DFT results

UWO6 (space group R-3), (01-12) surface | r2SCAN+rVV10 | surface ionization potential (semilocal DFT) 8.88 eV | surface electron affinity at the semilocal level 6.76 eV
CaMgPb2 (space group Fm-3m) | DFT (r2SCAN) | planar-surface α_s 21 % | localized surface plasmon resonance quality factor −ε_1/ε_2 at 555 nm 1.42 | R(555 nm) 67 % | light transmittance τ_v of a layer of thickness 10 nm under daylight illumination 56 % | absolute reflectance anisotropy between polarizations at 555 nm 0 points | second-highest principal plasma energy divided by the highest 1
ZrTa2B6 (space group R-3m) | DFT (PBEsol) | DOS within ~0.4 eV of E_F 0.240 states/eV per atom | Hill shear modulus 227.5 GPa | E_VRH 543.5 GPa | max. Γ phonon freq. (computed cell) 803.8 1/cm | ν_H 0.195 | polycrystalline longitudinal sound velocity 7.658 km s⁻¹
RbTaMoO6 (space group P41) | r2SCAN, quasi-harmonic to first order | direction-averaged linear expansion coefficient α_L(300 K) computed with the r2SCAN functional 3.1 ppm/°C | mean linear CTE (300–1000 K, r2SCAN) 3.7 ppm/°C | Grüneisen γ (300 K, r²SCAN) 0.36 | isochoric temperature derivative of pressure at room temperature from r2SCAN 0.73 MPa/K | α_a (300 K, r2SCAN) 10.0 ppm/°C | linear thermal expansion coefficient along the b axis at room temperature (r2SCAN) 10.0 ppm/°C
K3LaSb2 (space group I-42d) | r2SCAN+rVV10 | net magnetic moment μ 0.00 Bohr magnetons per atom
GeWN2S (space group P3m1) | DFT (r2SCAN) | calculated E_gap 1.70 eV
K3LiIrO4 (space group C2/m) | DFT (r2SCAN) | D_calc 4.02 g/cm3 | energy above the lowest-energy combination of other phases 105 meV atom⁻¹ | cohesive energy 3.92 eV per atom
MgAu2Al2 (space group P-3m1) | DFT (r2SCAN) | D_calc 8.64 g/cm3 | density of states at the Fermi energy 0.158 per eV per atom